Simulation summary

Au5InGe (space group P4/mmm) by HSE06 -> calculated electronic band gap 0.00 eV
FrPaAs₂ (space group R-3m) by HSE06 -> calculated electronic band gap 1.80 eV
SiSe2 (space group I-42d), at 3 GPa by HSE06 -> calculated electronic band gap 2.99 eV [experiment: SiSe2 (phase not stated) at ambient pressure: band gap = 2.4 eV]
ordered Cs₀.₅Rb₀.₅Br₀.₇₅I₀.₂₅ (space group Cmmm) by evGW0@r2SCAN -> calculated electronic band gap 6.63 eV
AgPtAsS₂ (space group Cmc2₁) by HSE06 -> calculated electronic band gap 0.71 eV
Ca₂ZnSi₂ (space group C2/m) by r2SCAN -> calculated electronic band gap 0.00 eV
K₃PdCl₅ (space group P4/mbm) by r2SCAN+rVV10 -> calculated electronic band gap 1.93 eV
TaHS (space group P-3m1) by r2SCAN+rVV10 -> calculated electronic band gap 0.00 eV